DFT results

* orthorhombic Ba1 I1 Se1 in Immm: GGA-PBEsol compression modulus 20 GPa